According to HSE, B2 CoGa (Pm-3m) has a cell volume of 22.86 Å³ and a number of formula units Z of 1.

At the rev-vdW-DF2 level, hexagonal WTaS4 (P-6m2) shows a cell volume (6 atoms) of 111.9 Å³ and a volume per atom of 18.64 Å³.

At the r²SCAN+rVV10 level, tetragonal Ti5As2 (P4/mmm) shows a cell volume (7 atoms) of 116.9 Å³ and a volume per atom of 16.70 Å³.

According to r²SCAN, tetragonal Ba2ScHO3 (I4mm) has a cell volume of 234.4 Å³ and a number of formula units Z of 2.